* Zn2P2O7 in P21/c: DFT (r2SCAN) mean radius of the first coordination shell around the zinc site 2.076 Å